Computed values

Nb3CN2 (P-6m2), (11-20) slab, 7.5 Å film by DFT (PBE) => average nearest-neighbour interatomic distance 2.139 angstrom, vertical distance between the film's topmost and bottommost nuclei 5.803 angstrom, shortest interatomic distance 2.030 angstrom
Pt (Fm-3m), +1.2% shear strain between [110] and [001] by DFT (PBEsol) => average nearest-neighbour interatomic distance 2.759 angstrom, shortest Pt–neighbor distance in the first coordination shell 2.759 angstrom, largest Pt–ligand distance in the first coordination shell 2.782 angstrom
ZrSnS4 (P2/m), sheet, 3 layers by PBE+D3(BJ) => average nearest-neighbour interatomic distance 2.557 angstrom, vertical distance between the top and bottom atoms 14.52 angstrom, average interlayer distance d 5.784 angstrom
TiPt2 (Cmmm), on the lattice of TiAl2 by DFT (PBEsol) => average nearest-neighbour interatomic distance 2.748 angstrom, Pt-site bond length averaged over the 12 nearest neighbours 2.800 angstrom